| compound | symmetry | system | functional | result |
|---|---|---|---|---|
| ZnMnSeS | R3m | at 300 K | r²SCAN | median mean free path of heat-carrying phonons 120 nm; κ-weighted median phonon speed 2.3 km s⁻¹; median relaxation time of heat-carrying phonons 52 ps |
| RhPSe | P2<sub>1</sub>3 | hydrogen in an interstitial position (H<sub>i</sub>) | r²SCAN+rVV10, against HSE06's band edges | donor depth below E<sub>c</sub> 0.57 eV; E<sub>A</sub> − E<sub>V</sub> 1.29 eV; deepest defect level measured from the nearest band edge 0.57 eV; E<sub>f</sub>(H_i⁺, E<sub>F</sub> = E<sub>VBM</sub>) 0.81 eV |
| LaNiPdSbAs | P4/nmm | - | r²SCAN | Fermi-level DOS projected onto As 4s orbitals (per eV per As atom) 0.027; Fermi-level DOS projected onto As 4p orbitals (per eV per As atom) 0.19 |
| SrAl<sub>4</sub>S<sub>7</sub> | C2/c | - | HSE06 | ω<sub>max</sub>(Γ) of the simulation cell 528.5 cm-1 |
| CsBrF | I4/mmm | - | r²SCAN+rVV10 | C11 30.4 GPa; C12 18.4 GPa; C13 13.6 GPa; C33 63.1 GPa; C44 4.9 GPa; C66 15.3 GPa |
| PtAuAl<sub>4</sub> | P4/mmm | neutral gold vacancy defect (Vac<sub>Au</sub>), 24-atom cell | r²SCAN | average outward breathing displacement of the defect's nearest neighbours -0.048 Å; displacement d<sub>max</sub> of the most displaced host atom 0.048 Å |
| BaAgSi | P2<sub>1</sub>3 | - | r²SCAN | density of states at the Fermi level 0.36 per eV per atom |
| Au<sub>2</sub>Ga<sub>2</sub>S<sub>3</sub>Se | R3m | - | r²SCAN+D3(BJ) | density of states within about 0.2 eV of the Fermi energy 0.289 states/eV per atom |